According to r2SCAN+rVV10, C₆H₆N₄Ni (space group #60) has an E_above_hull of 160 meV per atom, an atomization energy per atom of 4.99 eV/atom and a density of 1.96 g/cc. At the r2SCAN+rVV10 level, C₈H₂₄N₄P₄ (space group #88) shows an E_above_hull of 15 meV per atom, an atomization energy per atom of 4.04 eV/atom and a density of 1.32 g/cc. According to r²SCAN, Sr₂P₄O₁₂·6H₂O (space group #2) has an E_above_hull of 25 meV per atom, an atomization energy per atom of 4.57 eV/atom and a density of 2.64 g/cc. At the r2SCAN+U level, K2Fe(CO3)(PO4) (space group P21/m) shows an E_above_hull of 18 meV per atom and a density of 2.69 g/cc. According to r2SCAN+rVV10, C₆H₁₀ClN₃ (space group #15) has an E_above_hull of 127 meV per atom, an atomization energy per atom of 4.50 eV/atom and a density of 1.39 g/cc. At the r2SCAN+rVV10 level, KTlGeTe3 (space group P-1) shows an E_above_hull of 23 meV per atom, an atomization energy per atom of 2.95 eV/atom, a density of 5.47 g/cc and a spin-orbit-corrected formation energy per atom of -0.459 eV/atom. According to r2SCAN+rVV10, RaSrCl₄ (space group #123) has an E_above_hull of 31 meV per atom, an atomization energy per atom of 4.40 eV/atom, a density of 4.02 g/cc and a spin-orbit-corrected formation energy per atom of -2.919 eV/atom. At the r²SCAN level, K₂LiInF₆ (space group #225) shows an E_above_hull of 0.0 meV per atom, an atomization energy per atom of 4.13 eV/atom and a density of 3.77 g/cc. At the r²SCAN level, PtF₃ (platinum trifluoride) (space group #148) shows an E_above_hull of 26 meV per atom, an atomization energy per atom of 3.40 eV/atom, a density of 7.83 g/cc and a spin-orbit-corrected formation energy per atom of -1.338 eV/atom. According to r2SCAN+U, BaCo(SeO₃)₂ (space group #62) has an E_above_hull of 0.0 meV per atom and a density of 4.95 g/cc. At the r2SCAN+U level, Ba₄Mn₃ThO₁₂ (space group #166) shows an E_above_hull of 10 meV per atom, a density of 6.58 g/cc and a spin-orbit-corrected formation energy per atom of -2.853 eV/atom. According to r2SCAN+rVV10, Ba₈P₅H (space group #82) has an E_above_hull of 7 meV per atom, an atomization energy per atom of 3.91 eV/atom and a density of 4.58 g/cc.